First-principles data

| Compound | Space group | System | Method | Remark | Result |
|---|---|---|---|---|---|
| HgCd2Te2Se | Cmc21 | holes | r²SCAN + SOC | The undoped crystal's own electrons and holes change the coefficient by 10 μV/K or more up to 10¹⁸ per cm³ at 600 K and up to 10¹⁹ at 900 K, and the second set's often at heavier doping and lower temperature too. Those values, of which some even have their sign reversed, hang on the gap, and on giving electrons and holes the same relaxation time. r2SCAN usually makes a gap too narrow. HSE06 gives these bands a gap of 0.78 eV | Seebeck coefficient at 600 K and a carrier concentration of 1e+18 cm⁻³ 428 μV/K; Seebeck coefficient at 600 K and a carrier concentration of 1e+19 cm⁻³ 376 μV/K; Seebeck coefficient at 600 K and a carrier concentration of 1e+20 cm⁻³ 193 μV/K; Seebeck coefficient at 600 K and a carrier concentration of 1e+21 cm⁻³ 61 μV/K |
| HfCu₂SeS₂ | C2/m | electron transport | HSE06 + SOC | - | Seebeck coefficient at 600 K and a carrier concentration of 1e+18 cm⁻³ -587 μV/K; Seebeck coefficient at 600 K and a carrier concentration of 1e+19 cm⁻³ -390 μV/K; Seebeck coefficient at 600 K and a carrier concentration of 1e+20 cm⁻³ -203 μV/K; Seebeck coefficient at 600 K and a carrier concentration of 1e+21 cm⁻³ -45 μV/K |
| Sn₃Ba₅ | I4/mcm | electron transport | HSE06 + SOC | - | Seebeck coefficient at 600 K and a carrier concentration of 1e+18 cm⁻³ 41 μV/K; Seebeck coefficient at 600 K and a carrier concentration of 1e+19 cm⁻³ 38 μV/K; Seebeck coefficient at 600 K and a carrier concentration of 1e+21 cm⁻³ -61 μV/K |
| Au₃CsSe₂ | P3̄m1 | holes | r²SCAN + SOC | - | Seebeck coefficient at 600 K and a carrier concentration of 1e+18 cm⁻³ 581 μV/K; Seebeck coefficient at 600 K and a carrier concentration of 1e+19 cm⁻³ 385 μV/K; Seebeck coefficient at 600 K and a carrier concentration of 1e+20 cm⁻³ 204 μV/K; Seebeck coefficient at 600 K and a carrier concentration of 1e+21 cm⁻³ 72 μV/K |
| orthorhombic PbCsBr₃ | - | electron transport | HSE06 + SOC | - | Seebeck coefficient at 600 K and a carrier concentration of 1e+18 cm⁻³ -622 μV/K; Seebeck coefficient at 600 K and a carrier concentration of 1e+19 cm⁻³ -424 μV/K; Seebeck coefficient at 600 K and a carrier concentration of 1e+20 cm⁻³ -228 μV/K; Seebeck coefficient at 600 K and a carrier concentration of 1e+21 cm⁻³ -62 μV/K |
| WCu₂S₄ | P4̄2m | electron transport | r²SCAN + SOC | - | Seebeck coefficient at 600 K and a carrier concentration of 1e+18 cm⁻³ -672 μV/K; Seebeck coefficient at 600 K and a carrier concentration of 1e+19 cm⁻³ -474 μV/K; Seebeck coefficient at 600 K and a carrier concentration of 1e+20 cm⁻³ -279 μV/K; Seebeck coefficient at 600 K and a carrier concentration of 1e+21 cm⁻³ -115 μV/K |
| clinopyroxene MgCaSi₂O₆ | - | electron transport | r²SCAN + SOC | - | Seebeck coefficient at 600 K and a carrier concentration of 1e+18 cm⁻³ -483 μV/K; Seebeck coefficient at 600 K and a carrier concentration of 1e+19 cm⁻³ -288 μV/K; Seebeck coefficient at 600 K and a carrier concentration of 1e+20 cm⁻³ -116 μV/K |
| 2H delafossite InAgO₂ | - | electron transport | HSE06 + SOC | - | Seebeck coefficient at 600 K and a carrier concentration of 1e+18 cm⁻³ -442 μV/K; Seebeck coefficient at 600 K and a carrier concentration of 1e+19 cm⁻³ -249 μV/K; Seebeck coefficient at 600 K and a carrier concentration of 1e+20 cm⁻³ -94 μV/K |